DFT results

* RhSn2Sr2 in #12: r²SCAN elastic stiffness C11 62.8 GPa, elastic stiffness C12 33.6 GPa, elastic stiffness C13 33.1 GPa, elastic stiffness C22 89.4 GPa, elastic stiffness C23 36.6 GPa, elastic stiffness C33 84.7 GPa
* Zr2AlSi3 in Amm2: r²SCAN elastic stiffness C11 260 GPa, elastic stiffness C12 111 GPa, elastic stiffness C13 59.6 GPa, elastic stiffness C22 241 GPa, elastic stiffness C23 66.0 GPa, elastic stiffness C33 185 GPa
* V2RhPd3 in Pmm2: r²SCAN elastic stiffness C11 333 GPa, elastic stiffness C12 149 GPa, elastic stiffness C13 85.3 GPa, elastic stiffness C22 270 GPa, elastic stiffness C23 190 GPa, elastic stiffness C33 287 GPa
* Cs5I6Rb in #12: r2SCAN+rVV10 elastic stiffness C46 5.7 GPa